Calculated properties

Crystal, Space group, Method, Result
MnCoAlSi, Pmmm, r2SCAN meta-GGA, principal EFG component Vzz at the Mn site -0.56 ×10²¹ V/m²; EFG asymmetry parameter η at the Mn site 0.71; unsigned quadrupole coupling constant (QCC) of Mn 4.45 MHz; maximum manganese nuclear quadrupole resonance (NQR) frequency 1.24 MHz; principal EFG component Vzz at the Co site -1.65 ×10²¹ V/m²; EFG asymmetry parameter η at the Co site 0.25
Cl6InSnV, "P312, trigonal", r2SCAN+U+rVV10, principal EFG component Vzz at the In site -0.69 ×10²¹ V/m²; EFG asymmetry parameter η at the In site 0.00; unsigned quadrupole coupling constant (QCC) of In 12.9 MHz; maximum indium nuclear quadrupole resonance (NQR) frequency 2.14 MHz; principal EFG component Vzz at the Sn site 3.56 ×10²¹ V/m²; EFG asymmetry parameter η at the Sn site 0.00
Al4Zn5, "I4/mmm, tetragonal", r2SCAN meta-GGA, principal EFG component Vzz at the Al site 0.21 ×10²¹ V/m²; EFG asymmetry parameter η at the Al site 0.13; unsigned quadrupole coupling constant (QCC) of Al 0.727 MHz; maximum aluminum nuclear quadrupole resonance (NQR) frequency 0.217 MHz
GaPd2SiY, "P4/nmm, tetragonal", r2SCAN meta-GGA, principal EFG component Vzz at the Si site -0.71 ×10²¹ V/m²; EFG asymmetry parameter η at the Si site 0.00